First-principles data

crystal & space group & theory & result \\
\hline
cesium rubidium titanium fluoride Cs2RbTiF6 & P-1 & r²SCAN+U & volume of the unit cell 200.9 Å³; number of atoms in the cell 10 \\
scandium zirconium sulfide Sc2ZrS4 & Cmmm & MACE-MPA-0 (machine-learned potential) & cell volume V (Z = 2) 277.1 Å³; volume per atom 19.80 Å³ \\
gold indium antimonide Au4InSb & F-43m & PBEsol & volume of the conventional unit cell 483.9 Å³; number of atoms in the cell 24 \\
tantalum niobium molybdenum phosphide TaNb2MoP4 & P3m1 & HISS & volume of the unit cell (Z = 1) 120.8 Å³ \\
FeIn2Se4 & I-42m & PET-OMat-S (machine-learned potential) & cell volume 399.6 Å³; number of formula units Z 2 \\
hexagonal GeO2 & - & PBE & unit cell volume (9 atoms) 129.3 Å³ \\
TlSe-type InKS2 & - & HSE06 & volume of the unit cell (Z = 4) 417.3 Å³; volume per atom 26.08 Å³ \\
SnCdPAs & I2_12_12_1 & r²SCAN+D3(BJ)-ATM & cell volume (Z = 4) 424.9 Å³ \\
Ge4Si3C & R3m & PET-OMat-S (machine-learned potential) & unit-cell volume (hexagonal axes, 24 atoms) 467.3 Å³; volume per atom 19.47 Å³ \\
Ra2AsPH2 & Pm & PBEsol & volume of the conventional unit cell 159.5 Å³; number of formula units Z 1 \\
scandium molybdenum carbide Sc2Mo2C3 & P-1 & PET-OMAD-S (machine-learned potential) & unit-cell volume (Z = 1) 87.99 Å³ \\
cerium europium erbium nitride Ce3EuErN5 & P-1 & r2SCAN & unit-cell volume (Z = 2) 317.2 Å³; volume per atom 15.86 Å³ \\
ordered Ba0.5Ca0.5ZrO3 & P4_2mc & r2SCAN & conventional cell volume 558.0 Å³; number of atoms in the cell 40 \\
BiSnAsTe & R3m & rev-vdW-DF2 & volume of the unit cell (hexagonal axes, Z = 3) 361.6 Å³ \\
TaIrNi intermetallic & P6_3/mmc & HISS & unit-cell volume (6 atoms) 82.17 Å³ \\
Sc2S2Se & R-3m & r²SCAN+D3(BJ) & conventional cell volume (hexagonal axes) 334.1 Å³; number of atoms in the cell 15 \\
InB3AsSb3 & P3m1 & HSE06 & volume of the conventional unit cell (8 atoms) 164.8 Å³ \\
ScRh2In intermetallic & Fm-3m & r2SCAN & volume of the conventional unit cell 261.1 Å³; number of atoms in the cell 16; volume per atom 16.32 Å³ \\
BaAg2Si2 & I4/mmm & r²SCAN+SOC & unit cell volume 217.6 Å³; number of atoms in the cell 10 \\
thallium uranium bromide Tl2UBr8 & C2/m & r²SCAN+rVV10 & cell volume 804.8 Å³; number of formula units Z 2; volume per atom 36.58 Å³ \\
potassium lithium telluride KLiTe & P4/nmm & WC & cell volume 176.2 Å³; number of formula units Z 2 \\
Y2CoIr2Ni intermetallic & C2/m & HSE06 & unit-cell volume 194.2 Å³; number of formula units Z 2 \\
yttrium cobalt germanide YCo2Ge2 & I4/mmm & PET-OMat-S (machine-learned potential) & unit-cell volume (10 atoms) 158.7 Å³ \\
Ge2SSe & P2_1/m & rev-vdW-DF2 & volume of the conventional unit cell 177.5 Å³; number of formula units Z 2 \\
molybdenum germanide MoGe & P6/mmm & AM05 & volume of the conventional unit cell 106.1 Å³; number of formula units Z 3 \\
SiC & P-6m2 & PBE & volume of the conventional unit cell 18.24 Å³; number of formula units Z 1; volume per atom 9.122 Å³ \\
KMn2O9HP2 & P2_1/m & r²SCAN+U & unit cell volume (30 atoms) 364.5 Å³ \\
ScPtPd2 intermetallic & P4/mmm & r2SCAN & unit cell volume 62.80 Å³; number of formula units Z 1; volume per atom 15.70 Å³ \\
In3PAs2 & Pm & r²SCAN+D4 & cell volume (Z = 2) 327.1 Å³; volume per atom 27.26 Å³ \\
tin germanide SnGe & P-3m1 & GFN1-xTB (tight binding) & cell volume V 114.2 Å³; number of formula units Z 2 \\
BaPtGaSn2 & Imm2 & HSE06 & volume of the unit cell (Z = 2) 253.8 Å³ \\
La3BiThO4Te & P4/nmm & HSE06 & cell volume V (20 atoms) 442.2 Å³; volume per atom 22.11 Å³ \\